First-principles data

compound & symmetry & theory & 45 component of the elastic stiffness tensor in Voigt notation [GPa] & 46 component of the elastic stiffness tensor in Voigt notation [GPa] & 56 component of the elastic stiffness tensor in Voigt notation [GPa] \\
\hline
triclinic C$_2$H$_8$NNaO$_6$P$_2$ & P$\bar{1}$ & r2SCAN+rVV10 & 0.9 & 2.3 & -6.1 \\